Q: What does PBEsol give for CdS (cadmium sulphide) (space group P6<sub>3</sub>mc) (in the CdSe lattice)?
A: The mean electron effective mass is 0.10 m_e.
Experimentally, unstrained CdS (wurtzite, P63mc) has an electron mass of 0.21 m_e (300 K).

Task: estimate the PBEsol result for GaAlP<sub>2</sub> (space group P-4m2) (under biaxial strain of +1.2% in the (110) plane).
Answer: mean electron effective mass 0.35 m_e

Q: What does PW91 give for antifluorite sodium telluride?
A: The mean electron effective mass is 0.21 m_e.

Task: estimate the revPBE result for rock-salt sodium chloride (space group Fm-3m) (6 GPa).
Answer: mean electron effective mass 0.39 m_e

Task: estimate the r2SCAN result for Ge3Te2Se (space group P3m1).
Answer: mean electron effective mass 0.21 m_e

Task: estimate the r²SCAN, without spin-orbit coupling result for ZrSe<sub>3</sub> (zirconium triselenide) (space group P2<sub>1</sub>/m).
Answer: mean electron effective mass 0.32 m_e

Q: What does PBE give for K2NaCl3 (space group I4/mmm) (-2% biaxial strain in the (001) plane)?
A: The mean electron effective mass is 0.45 m_e.

Q: What does mBJ give for ZnInGaSe<sub>4</sub> (space group I-4)?
A: The mean electron effective mass is 0.20 m_e.

Task: estimate the PBEsol result for InAl<sub>3</sub>P<sub>4</sub> (space group R3m) (in the InAl<sub>3</sub>As<sub>4</sub> lattice) (remark: doubtful).
Answer: mean electron effective mass 0.12 m_e

Q: What does PBE give for MgZnSe2 (space group R-3m)?
A: The mean electron effective mass is 0.21 m_e.

Task: estimate the PBEsol result for LiAlGeO<sub>4</sub> (space group I-4).
Answer: mean electron effective mass 0.46 m_e

Q: What does PBEsol+D3(BJ) give for GaAl<sub>5</sub>P<sub>3</sub>As<sub>3</sub> (space group P3m1) ((0001) biaxial strain, ε<sub>∥</sub> = +2%, ε<sub>⊥</sub> = 0)?
A: The mean electron effective mass is 0.34 m_e.

Task: estimate the LDA result for half-Heusler titanium cobalt antimonide (space group F-43m) ((001) biaxial strain, ε<sub>∥</sub> = +2.4%, ε<sub>⊥</sub> = 0) (remark: doubtful).
Answer: mean electron effective mass 2.34 m_e

Q: What does PBEsol give for LaYNb<sub>2</sub>O<sub>8</sub> (space group C2)?
A: The mean electron effective mass is 1.25 m_e.

Q: What does PBEsol give for cubic K3Bi (space group Fm-3m) (at 0.5 GPa)?
A: The mean electron effective mass is 0.06 m_e.

Task: estimate the r²SCAN+rVV10 result for K<sub>2</sub>CuSb (space group Cmcm).
Answer: mean electron effective mass 0.44 m_e